Calculated properties

ordered ZnS₀.₅Se₀.₅ (#115) by Stillinger-Weber (force field) => unit cell volume (4 atoms) 85.91 Å³, volume per atom 21.48 Å³